Simulation summary

Q: What does r2SCAN+rVV10 shifted to the HSE06 gap give for MgZn2Te3 [Cc]?
A: The refractive index along the b axis at 589 nm is 2.78, the n(589 nm) at 5° from the a axis is 2.79 and the refractive index (589 nm, nearly ⊥ ab plane) is 2.80.